Simulation summary

AlVBO4 in Pnma, start: r²SCAN by spin-polarised G₀W₀@r2SCAN (with r2SCAN+U's spin-orbit coupling added) -> QP gap Eg (G0W0/r2SCAN, with spin-orbit interaction) 4.68 eV, exchange splitting of the conduction band edge from G0W0 on top of r2SCAN including spin-orbit coupling 0.00 eV, r2SCAN+G0W0+SOC separation between the conduction band edge and the lowest unoccupied d state 0.44 eV